Simulation summary

a learned potential, quasi-harmonic to first order, at constant pressure, on a structure that the potential relaxed and DFT didn't run on Al3Hf4 in P6/mmm, #191 finished: MLIP-predicted specific heat at constant pressure at 300 K = 163.8 J/(mol K)
a learned potential, quasi-harmonic to first order, at constant pressure, without any electrons' part, on a structure that the potential relaxed and DFT didn't run on Al2PdCo in Fm-3m, #225 finished: MLIP-predicted specific heat at constant pressure at 300 K = 92.0 J/(mol K)